Computed values

compound; symmetry; method; colour parameter L*; a* coordinate in CIELAB color space; CIE 1976 b* coordinate; C*
CaPtGe; P2_1/c; DFT-r2SCAN; 76; 2; 3; 3